Computed values

(N3S4)(NO3) (space group Cm) | r²SCAN+D4 | unit cell volume (22 atoms) 385.7 Å³
NaSi3BO8 (space group P-1) | r²SCAN | volume of the conventional unit cell (26 atoms) 294.1 Å³ | volume per atom 11.31 Å³
cubic EuTiO$_3$ (space group Pm-3m, #221) | GGA-PBEsol | unit-cell volume (5 atoms) 58.30 Å³
tetragonal TaPd$_6$Al (space group P4/mmm, #123) | r²SCAN+D3(BJ) | unit cell volume 116.9 Å³ | number of atoms in the cell 8
tetragonal MnW$_5$Si$_2$ (space group P-4m2, #115) | r²SCAN | cell volume 113.8 Å³ | number of atoms in the cell 8 | volume per atom 14.22 Å³
rhombohedral Ca$_3$Ge$_2$O$_4$Te$_3$ (space group R3m, #160) | r²SCAN+rVV10 | unit cell volume (hexagonal axes) 742.7 Å³ | number of atoms in the cell 36
tetragonal Hg$_4$SeTe$_3$ (space group I-42m, #121) | r²SCAN+D3(BJ)-ATM | cell volume V 535.4 Å³ | number of formula units Z 2
monoclinic BiVO$_2$(SeO$_3$)$_2$ (space group P2$_1$/c, #14) | r²SCANh | unit cell volume 1323 Å³ | number of formula units Z 8
tetragonal WFePt$_2$ (space group P4/mmm, #123) | PET-OMat-S (machine-learned potential) | unit cell volume 59.36 Å³ | number of formula units Z 1
cubic CaMgPdSn (space group F-43m, #216) | r²SCAN+rVV10 | cell volume (Z = 4) 324.8 Å³
tetragonal Be$_2$MnF$_6$ (space group I4/mmm, #139) | r²SCAN+U | unit-cell volume 844.9 Å³ | number of atoms in the cell 36 | volume per atom 23.47 Å³
monoclinic W$_3$Ta$_7$ (space group C2/m, #12) | PET-MAD-S 1.6 (machine-learned potential) | unit cell volume 346.2 Å³ | number of formula units Z 2 | volume per atom 17.31 Å³
Ba2GeO4 (space group I4/mmm) | PET-OMAD-S (machine-learned potential) | unit-cell volume (Z = 2) 206.0 Å³
monoclinic SnPbGe$_2$ (space group Cm, #8) | SevenNet-0 (machine-learned potential) | cell volume V 255.3 Å³ | number of formula units Z 2 | volume per atom 31.91 Å³
tetragonal Al$_4$SbAs$_2$P (space group P-42m, #111) | PET-OMat-S (machine-learned potential) | unit cell volume 195.2 Å³ | number of formula units Z 1
orthorhombic TiNbO$_4$ (space group Cmmm, #65) | RPBE | cell volume 138.8 Å³ | number of formula units Z 2
CsBa2ZrS4F (space group I4/mcm) | r²SCAN | unit-cell volume 1067 Å³ | number of atoms in the cell 36
orthorhombic LiRuO$_4$ (space group Cmcm, #63) | r²SCAN | volume of the unit cell (24 atoms) 305.3 Å³
triclinic TiNb$_2$O$_4$ (space group P1, #1) | r²SCAN+U | unit cell volume 740.9 Å³ | number of formula units Z 9
monoclinic BiInS$_3$ (space group Cm, #8) | rev-vdW-DF2 | volume of the unit cell (10 atoms) 242.5 Å³
LiHf2Zr3Ga3 (space group P63/mcm) | r²SCAN | cell volume (Z = 2) 343.4 Å³ | volume per atom 19.08 Å³
tetragonal La$_2$Ir$_2$Sn (space group P4/mbm, #127) | r²SCAN+rVV10 | unit cell volume (Z = 2) 234.4 Å³
hexagonal ordered W$_{0.8}$Mo$_{0.2}$N (space group P-6m2, #187) | r²SCAN | cell volume 102.3 Å³ | number of atoms in the cell 10
orthorhombic SrAlAuS$_3$ (space group Cmcm, #63) | r²SCAN | unit cell volume (Z = 4) 529.8 Å³ | volume per atom 22.07 Å³